At the r2SCAN+rVV10 level, BaZnO₂(01-12) with a monoclinic Al₂O₃(100) overlayer shows a work of separation of 1.37 J/m², a shortest distance across of 1.76 Å and an interface dipole of 0.449 eV.
According to r2SCAN+rVV10, P63/mmc BN(0001) on Fdd2 Ag2O3(110) has a work of separation of 0.612 J/m², a shortest distance across of 1.47 Å and an interface dipole of -1.09 eV.